Simulation summary

orthorhombic Ta3VMo8 (space group #71) by r2SCAN meta-GGA → conventional cell volume (24 atoms) 382.8 Å³
monoclinic CsAg3Se2 (space group #12) by HSE06 hybrid DFT → conventional cell volume (Z = 4) 648.0 Å³, volume per atom 27.00 Å³
Ba2Fe2O5 (space group C2/c) by r2SCAN+U → conventional cell volume 584.3 Å³, number of atoms in the cell 36, volume per atom 16.23 Å³
cubic Cu3TaTe4 (space group #215) by r2SCAN meta-GGA → conventional cell volume 212.5 Å³, number of atoms in the cell 8